Calculated properties

When Ni5Fe (space group P-6m2) is calculated with r2SCAN meta-GGA (remark: without LO-TO splitting), the highest optical phonon frequency at Γ is 300 1/cm. When CrErO4 (space group I4122) is calculated with r2SCAN+U, the average spin moment per Cr atom including induced moments is 1 Bohr magnetons.